DFT results

At the r²SCAN level, CuTlO2 in R-3m shows a unit cell volume (hexagonal axes) of 183.2 Å³, a number of formula units Z of 3 and a volume per atom of 15.27 Å³.
According to PET-MAD-S 1.6 (machine-learned potential), InPtCu2 in I4/mmm has a unit-cell volume (8 atoms) of 117.0 Å³ and a volume per atom of 14.62 Å³.
At the PET-MAD-S 1.6 (machine-learned potential) level, HfGe in P63/mmc (remark: doubtful: it relaxed to a cell whose proportions differ from the given one's by over 8%) shows a cell volume V (4 atoms) of 81.61 Å³ and a volume per atom of 20.40 Å³.
At the r²SCAN level, ordered inverse spinel TiMg2O4 shows a unit cell volume of 300.2 Å³, a number of formula units Z of 4 and a volume per atom of 10.72 Å³.
At the optB86b-vdW level, rhombohedral Bi2Te3 in R-3m shows a cell volume (hexagonal axes, Z = 3) of 521.1 Å³.
According to GGA-PBEsol, Re3Mn3In2C2 in P-4m2 (remark: not the ground state) has a unit-cell volume (10 atoms) of 129.8 Å³.
At the r2SCAN+rVV10 level, AcNaCs2Cl6 in P21/c shows a volume of the conventional unit cell of 671.2 Å³ and a number of formula units Z of 2.
At the PET-OMat-S (machine-learned potential) level, NiCo3Fe4B4 in Amm2 shows a cell volume V of 212.3 Å³ and a number of atoms in the cell of 24.
According to GGA-PBEsol, AlGaAsSb in R3m has a unit-cell volume (hexagonal axes, 12 atoms) of 311.8 Å³.
According to LDA, zinc-blende SiGe has a unit-cell volume (8 atoms) of 164.7 Å³.
According to r²SCAN, RhPdBe2 in Fm-3m has a cell volume V of 172.2 Å³, a number of atoms in the cell of 16 and a volume per atom of 10.76 Å³.
According to r²SCAN, melilite-type ZnCa2Ge2O7 has a cell volume V of 326.4 Å³ and a number of formula units Z of 2.
At the r2SCAN+rVV10 level, SnCu3O5 in P1 shows a volume of the conventional unit cell (Z = 1) of 100.2 Å³.
At the r²SCAN level, Ti3NiPd3 in C2/m shows a cell volume of 420.6 Å³ and a number of formula units Z of 4.
At the GGA-PBEsol level, Pd3NiPt4Si4 in I-42m shows a volume of the unit cell (Z = 2) of 333.9 Å³ and a volume per atom of 13.91 Å³.
According to r²SCAN, KWO3F in P-6 has a cell volume (Z = 6) of 576.7 Å³.